compound & space group & case & theory & HSE06 lattice thermal conductivity κ$_{lat}$ at 300 K, averaged over x, y and z [W/m-K] & lowest directional lattice thermal conductivity at 300 K from the Boltzmann transport equation with HSE06 [W/m-K] & max/min LTC anisotropy at 300 K (DFT-HSE06 + BTE) & mean frequency-normalised phonon linewidth at 300 K from HSE06 Boltzmann transport [%] & relative weight of the Wigner coherence term in κ$_{lat}$ at 300 K (BTE with the HSE06 hybrid functional) [%] \\
\hline
defect chalcopyrite ZnGa$_{2}$S$_{4}$ & - & temperature: 300 & Boltzmann equation in the hybrid HSE06 & 15.7 & 13.90 & 1.39 & 0.87 & 0.43 \\
RaHfO$_{3}$ & #221 & temperature: 300 & Boltzmann equation in the hybrid HSE06 & 12.4 & 12.42 & 1.00 & 1.48 & 2.11 \\